LiF [Fm3̄m], structure relaxed at the r²SCAN level; r2SCAN with independent particles and HSE06's gap, where absorption reaches 1 per μm; calculated E_g^opt 11.67 eV [measured: band gap 14.2 eV (bulk)]
Mg3Sb2 [P-3m1], on the r2SCAN+rVV10 structure; r2SCAN+rVV10 with independent particles and HSE06's gap, where absorption reaches 1 per μm (remark: by direct transitions alone, 1.30 eV above the indirect gap); calculated E_g^opt 1.93 eV [measured: band gap 0.8 eV]